1. C₅H₁₂CuIN₂S in P-1, No. 2: r2SCAN+rVV10 effective mass of holes at 9° to the a-axis 2.1 m₀, hole effective mass m_h* at 9° from [010] 7.0 m₀
2. NaWO2(PO4) in P21/c: r2SCAN meta-GGA effective mass of holes at 6° to the a-axis 7.8 m₀, effective hole mass parallel to b 12 m₀, m_h* (6° from c*) 39 m₀
3. AmTiSiO5 in Cc: r2SCAN+U effective hole mass parallel to b 7.7 m₀, m_h* along a 10 m₀
4. Ca3CrN3 in Cmcm: r2SCAN meta-GGA m_h* along a 3.3 m₀, m*_h,∥c 3.9 m₀, effective hole mass parallel to b 40 m₀